Simulation summary

With r2SCAN, we obtain for Ba₂Rh₄InSb₃ [P4̄m2] an energy above the hull (EAH) of 53 meV atom⁻¹, a crystal binding energy relative to isolated atoms of 4.32 eV/atom, a N(EF) of 0.65 per eV per atom, a Sommerfeld constant without mass enhancement of 15.2 mJ/(mol K²), a density of 8.37 g/cm3 and an energy of formation including the spin-orbit interaction of -0.734 eV/atom. With r2SCAN, we obtain for Y₄PtSeS₂ [P2/m] an energy above the hull (EAH) of 35 meV atom⁻¹, a crystal binding energy relative to isolated atoms of 5.78 eV/atom, a N(EF) of 0.49 per eV per atom, a Sommerfeld constant without mass enhancement of 9.20 mJ/(mol K²), a density of 6.30 g/cm3 and an energy of formation including the spin-orbit interaction of -1.949 eV/atom. With r2SCAN, we obtain for La₂TaIr₄Ge₃ [P4̄m2] an energy above the hull (EAH) of 21 meV atom⁻¹, a crystal binding energy relative to isolated atoms of 6.44 eV/atom, a N(EF) of 0.64 per eV per atom, a Sommerfeld constant without mass enhancement of 15.1 mJ/(mol K²), a density of 12.58 g/cm3 and an energy of formation including the spin-orbit interaction of -0.837 eV/atom. With r2SCAN, we obtain for Y₆GeSe₃S₂ [C2/m] an energy above the hull (EAH) of 2 meV atom⁻¹, a crystal binding energy relative to isolated atoms of 5.51 eV/atom, a N(EF) of 0.35 per eV per atom, a Sommerfeld constant without mass enhancement of 10.1 mJ/(mol K²) and a density of 5.38 g/cm3. With r2SCAN+rVV10, we obtain for IrV₂Se₆ [P1̄] an energy above the hull (EAH) of 40 meV atom⁻¹, a crystal binding energy relative to isolated atoms of 4.42 eV/atom, a N(EF) of 0.27 per eV per atom, a Sommerfeld constant without mass enhancement of 5.67 mJ/(mol K²), a density of 6.80 g/cm3 and an energy of formation including the spin-orbit interaction of -0.678 eV/atom. With r2SCAN, we obtain for La₅YIn₆ [Immm] an energy above the hull (EAH) of 22 meV atom⁻¹, a crystal binding energy relative to isolated atoms of 3.82 eV/atom, a N(EF) of 0.44 per eV per atom, a Sommerfeld constant without mass enhancement of 12.5 mJ/(mol K²) and a density of 6.76 g/cm3. Calculations on Co₃Sn₂AgIn₂ [R3m] with PBEsol+DMFT yield an electronic specific heat coefficient Cel/T of 30.840 mJ/(mol K²). With r2SCAN, we obtain for Ta₄Nb₃ [R3̄m] an energy above the hull (EAH) of 9 meV atom⁻¹, a crystal binding energy relative to isolated atoms of 7.30 eV/atom, a N(EF) of 1.26 per eV per atom, a Sommerfeld constant without mass enhancement of 20.79 mJ/(mol K²), a density of 13.19 g/cm3 and an energy of formation including the spin-orbit interaction of -0.001 eV/atom. With r2SCAN+U, we obtain for RbFe(SO₄)₂ [P3̄] a S_vib at 50 K of 25 J/(mol K), a S_vib at 100 K of 76 J/(mol K), a S_vib at 200 K of 164 J/(mol K), a S_vib at 298 K of 236 J/(mol K), a S_vib at 600 K of 397 J/(mol K) and a S_vib at 1000 K of 535 J/(mol K). Calculations on Th6Mn23-type Zr6Fe23 [Fm-3m] with r2SCAN, quasi-harmonic to first order, at constant pressure, with the electrons' part, if any yield a Cp(300 K) from r2SCAN of 684 J/(mol K). Calculations on Cu2MgSiS4 [I-42m] with r2SCAN yield a constant-volume heat capacity at 50 K of 43.2 J/(mol K), a constant-volume heat capacity at 100 K of 92.8 J/(mol K), a constant-volume heat capacity at 200 K of 150.4 J/(mol K), a constant-volume heat capacity at 298 K of 173.6 J/(mol K), a constant-volume heat capacity at 600 K of 192.0 J/(mol K) and a constant-volume heat capacity at 1000 K of 196.8 J/(mol K). With r2SCAN, we obtain for Ba₃BiRh₂O₉ [P3̄m1] an energy above the hull (EAH) of 48 meV atom⁻¹, a crystal binding energy relative to isolated atoms of 4.85 eV/atom, a N(EF) of 0.23 per eV per atom, a Sommerfeld constant without mass enhancement of 8.2 mJ/(mol K²), a density of 7.54 g/cm3 and an energy of formation including the spin-orbit interaction of -1.828 eV/atom. Calculations on Zr₂RuRh [P4/mmm] with r2SCAN yield an energy above the hull (EAH) of 41 meV atom⁻¹, a crystal binding energy relative to isolated atoms of 6.53 eV/atom, a N(EF) of 0.69 per eV per atom, a Sommerfeld constant without mass enhancement of 6.52 mJ/(mol K²) and a density of 9.18 g/cm3. Calculations on dicalcium plumbide (Ca2Pb) [Pnma] with r2SCAN yield a constant-volume heat capacity at 50 K of 34.8 J/(mol K), a constant-volume heat capacity at 100 K of 57.9 J/(mol K), a constant-volume heat capacity at 200 K of 69.9 J/(mol K), a constant-volume heat capacity at 298 K of 72.6 J/(mol K), a constant-volume heat capacity at 600 K of 74.1 J/(mol K) and a constant-volume heat capacity at 1000 K of 74.7 J/(mol K). With r2SCAN, we obtain for Ca₆AgIn₅ [P2/m] an energy above the hull (EAH) of 12 meV atom⁻¹, a crystal binding energy relative to isolated atoms of 2.81 eV/atom, a N(EF) of 0.52 per eV per atom, a Sommerfeld constant without mass enhancement of 14.8 mJ/(mol K²) and a density of 4.60 g/cm3. With r2SCAN, we obtain for YMg₂Ga₉ [P4/mmm] an energy above the hull (EAH) of 87 meV atom⁻¹, a crystal binding energy relative to isolated atoms of 2.95 eV/atom, a N(EF) of 0.37 per eV per atom, a Sommerfeld constant without mass enhancement of 10.3 mJ/(mol K²) and a density of 5.81 g/cm3.